First-principles data

monoclinic Ba3Mg7In2 in P2/m by r²SCAN → hull distance 84 meV per atom, cohesive energy per atom 2.08 eV per atom, Fermi-level density of states 0.62 per eV per atom, unenhanced Sommerfeld coefficient γ 17.4 mJ/(mol K²), density 3.40 g/cc
tetragonal La2YInC in P4/mmm by r²SCAN → hull distance 39 meV per atom, cohesive energy per atom 4.90 eV per atom, Fermi-level density of states 0.35 per eV per atom, unenhanced Sommerfeld coefficient γ 4.10 mJ/(mol K²), density 5.98 g/cc
hexagonal Zr4GeC2S in P-6m2 by r²SCAN → hull distance 32 meV per atom, cohesive energy per atom 6.82 eV per atom, Fermi-level density of states 0.40 per eV per atom, unenhanced Sommerfeld coefficient γ 7.52 mJ/(mol K²), density 6.38 g/cc
tetragonal MnNi5Se in P4/mmm by r²SCAN → hull distance 147 meV per atom, cohesive energy per atom 4.27 eV per atom, Fermi-level density of states 0.45 per eV per atom, unenhanced Sommerfeld coefficient γ 7.35 mJ/(mol K²), density 8.22 g/cc
Sc3Ni2Al7 in R-3m by r²SCAN → hull distance 50 meV per atom, cohesive energy per atom 4.45 eV per atom, Fermi-level density of states 0.48 per eV per atom, unenhanced Sommerfeld coefficient γ 13.4 mJ/(mol K²), density 3.72 g/cc
tetragonal Pd5AuBi4 in I4 by r²SCAN → hull distance 98 meV per atom, cohesive energy per atom 3.47 eV per atom, Fermi-level density of states 0.41 per eV per atom, unenhanced Sommerfeld coefficient γ 9.7 mJ/(mol K²), density 12.42 g/cc, E_form (SOC) -0.121 eV per atom
orthorhombic Ca2Zn5Al3 in Ibam by r²SCAN → hull distance 49 meV per atom, cohesive energy per atom 2.50 eV per atom, Fermi-level density of states 0.36 per eV per atom, unenhanced Sommerfeld coefficient γ 8.5 mJ/(mol K²), density 4.23 g/cc
triclinic Ag2BiS3 in P-1 by r²SCAN → hull distance 43 meV per atom, cohesive energy per atom 3.02 eV per atom, Fermi-level density of states 0.41 per eV per atom, unenhanced Sommerfeld coefficient γ 5.82 mJ/(mol K²), density 6.78 g/cc, E_form (SOC) -0.156 eV per atom
orthorhombic ScZr3Ru4 in Pmmm by r²SCAN → hull distance 1 meV per atom, cohesive energy per atom 6.52 eV per atom, Fermi-level density of states 0.25 per eV per atom, unenhanced Sommerfeld coefficient γ 4.72 mJ/(mol K²), density 8.78 g/cc
orthorhombic Ba6MgGa2 in Immm by r²SCAN → hull distance 25 meV per atom, cohesive energy per atom 2.40 eV per atom, Fermi-level density of states 0.72 per eV per atom, unenhanced Sommerfeld coefficient γ 15.30 mJ/(mol K²), density 3.93 g/cc
orthorhombic Ba2Ni2Au in Immm by r²SCAN → hull distance 181 meV per atom, cohesive energy per atom 3.52 eV per atom, Fermi-level density of states 0.63 per eV per atom, unenhanced Sommerfeld coefficient γ 7.40 mJ/(mol K²), density 8.00 g/cc, E_form (SOC) -0.165 eV per atom
SrYNi2P2 in P-3m1 by r²SCAN → hull distance 12 meV per atom, cohesive energy per atom 4.82 eV per atom, Fermi-level density of states 0.29 per eV per atom, unenhanced Sommerfeld coefficient γ 4.20 mJ/(mol K²), density 5.39 g/cc
tetragonal Sc2TiRh5B2 in P4/mbm by r²SCAN → hull distance 0.0 meV per atom, cohesive energy per atom 6.17 eV per atom, Fermi-level density of states 0.21 per eV per atom, unenhanced Sommerfeld coefficient γ 5.1 mJ/(mol K²), density 8.36 g/cc
monoclinic Ca2Zn2Bi3 in C2/m by r2SCAN+rVV10 → hull distance 40 meV per atom, cohesive energy per atom 2.74 eV per atom, Fermi-level density of states 0.019 per eV per atom, unenhanced Sommerfeld coefficient γ 0.28 mJ/(mol K²), density 7.19 g/cc, E_form (SOC) -0.516 eV per atom
monoclinic Sc6GeP2S3 in C2/m by r²SCAN → hull distance 7 meV per atom, cohesive energy per atom 5.46 eV per atom, Fermi-level density of states 0.29 per eV per atom, unenhanced Sommerfeld coefficient γ 8.2 mJ/(mol K²), density 3.71 g/cc
tetragonal ordered Hf0.5Ti0.5NiGe2 in P4mm by r²SCAN → hull distance 109 meV per atom, cohesive energy per atom 4.96 eV per atom, Fermi-level density of states 0.58 per eV per atom, unenhanced Sommerfeld coefficient γ 5.48 mJ/(mol K²), density 8.69 g/cc, E_form (SOC) -0.472 eV per atom
tetragonal La2Cu4AuGe3 in P-4m2 by r²SCAN → hull distance 53 meV per atom, cohesive energy per atom 4.39 eV per atom, Fermi-level density of states 0.37 per eV per atom, unenhanced Sommerfeld coefficient γ 8.8 mJ/(mol K²), density 8.54 g/cc, E_form (SOC) -0.544 eV per atom
orthorhombic Ti3PdAl2 in Cmmm by r²SCAN → hull distance 1 meV per atom, cohesive energy per atom 4.74 eV per atom, Fermi-level density of states 0.50 per eV per atom, unenhanced Sommerfeld coefficient γ 7.02 mJ/(mol K²), density 5.28 g/cc
orthorhombic Ba2Au6GaGe in Immm by r²SCAN → hull distance 85 meV per atom, cohesive energy per atom 3.66 eV per atom, Fermi-level density of states 0.29 per eV per atom, unenhanced Sommerfeld coefficient γ 6.9 mJ/(mol K²), density 10.56 g/cc, E_form (SOC) -0.511 eV per atom
LaVNiP2 in I-4m2 by r²SCAN → hull distance 103 meV per atom, cohesive energy per atom 5.13 eV per atom, Fermi-level density of states 0.31 per eV per atom, unenhanced Sommerfeld coefficient γ 3.65 mJ/(mol K²), density 5.93 g/cc
monoclinic Co2PdPt8 in C2/m by r²SCAN → hull distance 23 meV per atom, cohesive energy per atom 5.46 eV per atom, Fermi-level density of states 0.94 per eV per atom, unenhanced Sommerfeld coefficient γ 24.3 mJ/(mol K²), density 18.39 g/cc, E_form (SOC) -0.083 eV per atom
tetragonal Nb2In5 in P4/mbm by r²SCAN → hull distance 0.0 meV per atom, cohesive energy per atom 3.69 eV per atom, Fermi-level density of states 0.46 per eV per atom, unenhanced Sommerfeld coefficient γ 7.63 mJ/(mol K²), density 8.33 g/cc
MgCrB4 in I-4m2 by r²SCAN → hull distance 56 meV per atom, cohesive energy per atom 5.23 eV per atom, Fermi-level density of states 0.21 per eV per atom, unenhanced Sommerfeld coefficient γ 3.00 mJ/(mol K²), density 4.01 g/cc
tetragonal Co2PtSi2 in P4/mbm by r²SCAN → hull distance 124 meV per atom, cohesive energy per atom 5.29 eV per atom, Fermi-level density of states 0.43 per eV per atom, unenhanced Sommerfeld coefficient γ 5.05 mJ/(mol K²), density 10.51 g/cc, E_form (SOC) -0.383 eV per atom